r2SCAN+U predicts that Cr2Cu3CaSb2O12 in Pn-3, No. 201 has a K/μ of 1.88, a longitudinal sound velocity vL of 7.64 km s⁻¹, a vt of 4.26 km s⁻¹, an average acoustic velocity of 4.75 km s⁻¹, a TD of 648 K and a glass limit of κ_lat of 1.9 W/m-K.
r²SCAN gives Pt2NiCa in R-3m, No. 166 a bulk modulus of 149 GPa.
HSE06 gives GaZnNO in Pca21, No. 29 a calculated energy gap of 2.64 eV.
r2SCAN with HSE06 band edges gives fluorine-site chlorine in BaPF7 in P-1, No. 2 (Wyckoff position 2i (0.28, 0.59, 0.59), at the chemical potential limit that most favours the defect) (remark: further charges may be stable) a defect formation energy of the +2 charge state for EF at the valence band edge of -2.44 eV and a defect formation energy of the +1 charge state for EF at the valence band edge of -1.00 eV.
r²SCAN predicts that the (010) face of β-Lu2Si2O7 (Lu-terminated, with 2 O beneath) has a position of filled surface states above the valence band edge of 0.39 eV, a lowest empty surface level below the bottom of the conduction band of 0.65 eV and a scalar surface stress ½ Tr f (positive if tensile) of 0.5 N/m.
r²SCAN gives Li3SnSiO7B in P21/m, No. 11 a m*_DOS (electrons) of 0.57 m₀, a conduction band effective density of states Nc at 300 K of 1.1e+19 cm⁻³, an energy offset of the second conduction band from the first of 1.18 eV, an effective mass of holes of 8.8 m₀, a density-of-states mass md* for holes of 17 m₀ and a Nv at 300 K of 1.8e+21 cm⁻³.
r²SCAN gives Pt5Ni2V in Pbam, No. 55 a ΔEf of -0.29 eV per atom.
r2SCANh predicts that La7YTi8Sb8O48 in P312 has a V/N of 13.4 Å3/atom.
r2SCAN + SOC predicts that V3Fe4Ga in R-3m has a spin-only saturation magnetization μ₀M_s of 0.56 T.
r²SCAN gives a neutral tungsten monovacancy in WSc6O12 in R-3, No. 148 (W-rich conditions) an unrelaxed defect formation energy of 19.32 eV.
CAM-B3LYP gives AlNaS2 in R-3m, No. 166 a calculated minimum direct band gap of 7.067 eV.
HSE06 predicts that a complex of a germanium monovacancy and an oxygen monovacancy in α-quartz GeO2 in P3121, No. 152 (remark: the host may rearrange around v_Ge–v_O(-4); v_Ge–v_O(-4) may not be converged; v_Ge–v_O can rearrange into a lower defect; shallow levels aren't counted) has a minimum stable defect charge q of -4 e.
r²SCAN predicts that CoFe3La2Si4 in P-4m2, No. 115 has a density of states at the Fermi energy of 0.50 per eV per atom.
a dielectric-dependent hybrid + SOC gives potassium tantalate/K0.5Na0.5Ta0.25Nb0.75O3, coherently strained to (001)-oriented SrTiO3 a valence band offset of KTaO3 with respect to K0.5Na0.5Ta0.25Nb0.75O3 of -0.169 eV, a calculated bandgap of KTaO3 of 3.854 eV and a calculated bandgap of K0.5Na0.5Ta0.25Nb0.75O3 of 3.276 eV.
r²SCAN predicts that TaInO4 in Cmmm, No. 65 has an energy above the convex hull of 52 meV per atom, a cohesive energy of the solid of 6.20 eV per atom, a mass per unit volume of 8.06 g/cm³ and a formation energy with SOC of -2.576 eV per atom.
r²SCAN predicts that Pr(OH)3 in P63/m has a specific heat capacity at constant volume cV (T = 298 K) of 0.593 J/(g K).